Calculated properties

Q: What does PBEsol give for a two-dimensional (2D) nanosheet of NbS2 (+2% uniaxial strain in its plane, at right angles to a shortest lattice vector, other dimensions held) (remark: without LO-TO splitting)?
A: The top optical phonon is 398 cm⁻¹.

Q: What does r2SCAN give for rhombohedral GaNi8Y3 [#160]?
A: The resistivity times mean free path along worst axis is 19.7 ×10⁻¹⁶ Ω m².